compound & symmetry & theory & N(E) within ~0.4 eV of E$_F$ [states/eV per atom] & spin polarization around the Fermi energy [%] & maximum site-projected spin moment [μB] \\
\hline
Fe$_3$Co$_2$Ni$_5$ & P3m1, trigonal & PBEsol & 1.294 & -34.69 & 2.366 \\